{"compound": "TlGaCl3F3", "space_group": "P1", "method": "BLYP", "unit cell volume [Å³]": 173.8, "number of atoms in the cell": 8}
{"compound": "Ca2LaYGa2O8", "space_group": "P21/m", "method": "HSEsol", "unit cell volume (Z = 2) [Å³]": 402.9}
{"compound": "Nb3WNi4Ge4", "space_group": "Pm", "method": "SevenNet-0 (machine-learned potential)", "unit cell volume (Z = 1) [Å³]": 172.1, "volume per atom [Å³]": 14.34}
{"compound": "NaYS2", "space_group": "R-3m", "method": "GGA-PBEsol", "unit cell volume (hexagonal axes, Z = 3) [Å³]": 265.0}